Computed values

Task: estimate the r²SCAN result for BaPd₂Si₂ in I4/mmm, tetragonal.
Answer: G-modulus 28 GPa and tensile modulus 73 GPa